Ti-Ta-Mo-Rh compound TiTaMoRh [F-43m] | DFT (PBEsol) | unit cell volume (Z = 4) 245.1 Å³
BeBr2 [Ibam] | PET-OMATPES (a learned potential that was trained on r2SCAN), at its own relaxed structure and not DFT's | unit cell volume (Z = 4) 341.4 Å³
hafnium molybdenum oxide HfMoO5 [C2/c] | DFT (r2SCAN) | unit cell volume (28 atoms) 453.0 Å³ | volume per atom 16.18 Å³
yttrium molybdenum oxide Y6MoO12 [R-3] | PET-OMat-S (machine-learned potential) | unit cell volume (hexagonal axes) 782.1 Å³ | number of atoms in the cell 57 | volume per atom 13.72 Å³
Lu-Pd compound LuPd3 [Pm-3m] | DFT (PBEsol) | unit cell volume 65.11 Å³ | number of formula units Z 1
Zn5S3Se2 [R3m] | r2SCAN+D3(BJ)-ATM | unit cell volume (hexagonal axes) 617.4 Å³ | number of formula units Z 3 | volume per atom 20.58 Å³
Ni-Ti-In compound Ni2TiIn [Fm-3m] | MS2 | unit cell volume 221.0 Å³ | number of formula units Z 4
Ba-Ag-Al compound BaAgAl [P4/nmm] | PET-OMat-S (machine-learned potential) | unit cell volume 180.1 Å³ | number of atoms in the cell 6 | volume per atom 30.01 Å³
Ba2Y2Sc6In4O3 [I4mm] | DFT (r2SCAN) | unit cell volume 781.7 Å³ | number of atoms in the cell 34
Na2UGeSe4 [P2/m] | r2SCAN+rVV10 | unit cell volume 199.7 Å³ | number of formula units Z 1 | volume per atom 24.96 Å³
Fe-Co-Ni compound FeCo2Ni5 [Cmmm] | PET-OMat-S (machine-learned potential) | unit cell volume (Z = 2) 174.5 Å³
titanium gold nitride Ti3AuN [P63/mmc] | MS2 | unit cell volume 138.9 Å³ | number of atoms in the cell 10
manganese distannide (MnSn2) [I4/mcm] | hybrid DFT (HSE06) | unit cell volume 267.8 Å³ | number of formula units Z 4
magnesium tin oxide Mg3SnO4 [Cm] | MACE-MPA-0 (machine-learned potential) | unit cell volume 444.8 Å³ | number of formula units Z 4 | volume per atom 13.90 Å³
wurtzite-derived zinc titanium nitride | DFT (r2SCAN) | unit cell volume (Z = 4) 191.4 Å³
aluminum germanide AlGe4 [Cmcm] | DFT (r2SCAN) | unit cell volume (Z = 16) 1758 Å³